DFT results

crystal	space group	theory	result
1T-platinum ditelluride	-	rev-vdW-DF2	volume of the conventional unit cell 77.84 Å³; number of formula units Z 1
alpha-cesium lead triiodide	Pm$\bar{3}$m	DFT (LDA)	volume of the conventional unit cell 233.2 Å³; number of atoms in the cell 5
sodium borohydride	F$\bar{4}$3m	DFT (r2SCAN)	volume of the conventional unit cell 244.6 Å³; number of atoms in the cell 24
TaPd$_{2}$	Immm	DFT (LDA)	volume of the conventional unit cell 89.13 Å³; number of formula units Z 2